Q: What does r2SCAN+rVV10 with HSE06 band edges give for the GaN(110) [F-43m]/Sr2Nb2O7(010) [Cmc21] heterojunction?
A: The valence offset (film less substrate) is 1.46 eV and the conduction offset (film less substrate) is 0.410 eV.

Task: estimate the r2SCAN+rVV10 with HSE06 band edges result for Fm-3m BaO(100) on Pm-3m KMnF3(100).
Answer: valence offset (film less substrate) 0.701 eV and conduction offset (film less substrate) -1.15 eV

Q: What does r2SCAN+rVV10 with HSE06 band edges give for the InGaP2(100) [P-4m2] [zincblende (110)]/AlF3(10-14) [R-3c] heterojunction?
A: The valence offset (film less substrate) is 6.53 eV and the conduction offset (film less substrate) is -2.44 eV.

Q: What does r2SCAN+rVV10 with HSE06 band edges give for Pmc21 InGaN2(110) [wurtzite (10-10)] on P42/m La2Pd2O5(100)?
A: The valence offset (film less substrate) is 0.61 eV and the conduction offset (film less substrate) is -0.66 eV.